First-principles data

Calculations on NaSr2Zn2N3 in I4/mmm with r²SCAN yield a total magnetic moment per formula unit of 0.00 μB.
With r²SCAN, we obtain for SrLa2CuO5 in C2/m a net magnetic moment of 0.00 μB per formula unit.
With r²SCAN, we obtain for TiMo3Mn6Ge2 in P3m1 (remark: the magnetic order is undecided) a magnetic moment per formula unit of 0.00 μB.
With r²SCAN, we obtain for Fe2Pt9Zn in P4/mmm a magnetic moment of 0.00 μB per formula unit.
Calculations on Sr2La2O5 in Cmcm with r²SCAN+rVV10 yield a magnetic moment per formula unit of 0.00 μB.
With r²SCAN+rVV10, we obtain for Hg3AsSe4I in P6_3mc a net magnetic moment of 0.00 μB per formula unit.
Calculations on InAl3As4 in I-42m with r²SCAN+rVV10 yield a total spin moment per formula unit of 0.00 μB.
Calculations on V3In in Pm-3n with GGA-PBEsol yield a M_tot of 0.33 μB per formula unit.
With r²SCAN, we obtain for Fe2VAl in I-4m2 a net magnetic moment of 3.21 μB per formula unit.
Calculations on Hf2Fe2Al in Immm with r²SCAN yield a M_tot of 0.00 μB per formula unit.
Calculations on NO3Br in P2_12_12_1 with r²SCAN+rVV10 yield a total magnetic moment of 0.00 μB/formula unit.
With r²SCAN, we obtain for Hf2OsRh in Fm-3m a total spin moment per formula unit of 0.00 μB.
Calculations on Ba2P2Se6 in P2_1/c with r²SCAN yield a total spin moment per formula unit of 0.00 μB.
With HSE06+D3, we obtain for Cs4Li3MgBiTe3 in C2/m a total spin moment of 0.00 μB/formula unit.
With r²SCAN+rVV10, we obtain for Tl2HgSnTe4 in I-42m a M_tot of 0.00 μB per formula unit.
Calculations on HgNiS2 in P2_1/c with r²SCAN+rVV10 yield a total magnetic moment per formula unit of 0.00 μB.
With GGA-PBEsol, we obtain for WFe2Al in Fm-3m (remark: not the ground state) a magnetic moment per formula unit of 0.90 μB.
With r²SCAN, we obtain for ZrH3 in R3m a net moment of 0.00 μB/formula unit.
With rVV10, we obtain for Na2Ti2Sb2O in I4/mmm (remark: in its own antiferromagnetic order) a net magnetic moment of 0.00 μB per formula unit.
Calculations on Lu2FeIn3 in P6_3/mmc with GGA-PBE yield a net moment of 0.00 μB/formula unit.
Calculations on Ce2O3 in P-3m1 with r²SCAN+U yield a total magnetic moment per formula unit of 0.00 μB.
Calculations on FeRhNi2 in I4/mmm with r²SCAN yield a magnetic moment per formula unit of 5.50 μB.
Calculations on Be3Te5 in P42/mmc with r²SCAN+rVV10 yield a total spin moment of 0.00 μB per formula unit.
Calculations on Fe8SnSe18 in C2/c with GGA-PBEsol yield a total magnetic moment per formula unit of 0.00 μB.